Simulation summary

Within r²SCAN+rVV10, NpHAt2 (R3m) is found to have a distance to the next valence band of its spin of 0.00 eV.
PdRaF4 (Cmc21) was studied in DFT (r2SCAN), where its distance to the next valence band of its spin equals 0.00 eV.
Within r²SCAN+U+rVV10, MoK2OCl5 (Pnma) is found to have a distance to the next valence band of its spin of 0.00 eV.
Within r²SCAN+U+rVV10, PuMnTlCl6 (P-31c) is found to have a distance to the next valence band of its spin of 0.00 eV and a distance to the valence top of the other spin of 1.10 eV.
Within r²SCAN+U, CoSrF6 (C2/m) is found to have a distance to the next valence band of its spin of 0.21 eV.
CuS2Cl6 (P-1) was studied in r²SCAN+rVV10, where its distance to the next valence band of its spin equals 0.47 eV.
LaVP2O8 (C2/m) was studied in r²SCAN+U, where its distance to the next valence band of its spin equals 0.02 eV.
ScCo2RbCl8 (C2/m) was studied in r²SCAN+U+rVV10, where its distance to the next valence band of its spin equals 0.00 eV.
Within r²SCAN+U, mullite-type Ga2Fe2Bi2O9 is found to have a distance to the next valence band of its spin of 0.37 eV.
Ga2SbS4 (I4/m) was studied in r²SCAN+rVV10, where its distance to the next valence band of its spin equals 0.03 eV.
CrRu2Ge (Fm-3m) was studied in DFT (r2SCAN), where its distance to the next valence band of its spin equals 0.11 eV.
Within DFT (r2SCAN), AlInMnS4 (Imma) is found to have a distance to the next valence band of its spin of 0.00 eV.
Within DFT (r2SCAN), NpLi2NaS4 (I-4m2) is found to have a distance to the next valence band of its spin of 0.16 eV.
Within r²SCAN+U, CeGdAl2O6 (Imm2) is found to have a distance to the next valence band of its spin of 2.55 eV and a distance to the valence top of the other spin of 2.57 eV.
Within r²SCAN+U+rVV10, MoKCs2Br6 (Fm-3m) is found to have a distance to the next valence band of its spin of 0.08 eV.
PuYRb2O6 (Fm-3m) was studied in DFT (r2SCAN), where its distance to the next valence band of its spin equals 0.00 eV.